PET-MAD-S 1.6 (machine-learned potential) gives Ca2HgSSe2 [Cmc21] a volume of the conventional unit cell (Z = 4) of 714.9 Å³. GGA-PBE predicts that K3NaLi4S4 [P-43m] has a unit cell volume of 297.3 Å³, a number of formula units Z of 1 and a volume per atom of 24.78 Å³. r²SCAN gives CaGaO(BO3) [Ccc2] a conventional cell volume (56 atoms) of 751.5 Å³. GGA-PBEsol predicts that Y4AsP2Se [P2/m] has a volume of the unit cell of 181.5 Å³ and a number of atoms in the cell of 8. r²SCAN predicts that Nb3Mo3SnGe [R3] has a volume of the unit cell (hexagonal axes, Z = 3) of 401.4 Å³ and a volume per atom of 16.72 Å³. r²SCAN gives BaSc2Pd9 [R-3m] a unit cell volume (hexagonal axes, 36 atoms) of 653.4 Å³. PET-OMAD-S (machine-learned potential) predicts that Nb2V3Al [R-3m] has a unit cell volume (hexagonal axes, Z = 3) of 267.5 Å³. SevenNet-0 (machine-learned potential) predicts that Sr2Ca2As2O [Imm2] has a conventional cell volume (Z = 2) of 359.0 Å³. LDA gives In2GaAsSb2 [P-4m2] a unit cell volume (12 atoms) of 356.2 Å³ and a volume per atom of 29.69 Å³. PW91 predicts that TiAl [Pnma] has a unit cell volume of 130.1 Å³, a number of formula units Z of 4 and a volume per atom of 16.26 Å³. GGA-PBEsol predicts that La2PbHfO6 [R-3] has a unit cell volume (hexagonal axes, 30 atoms) of 479.4 Å³. GGA-PBEsol predicts that Sn3S2Te [P-3m1] has a unit cell volume of 309.2 Å³ and a number of atoms in the cell of 12.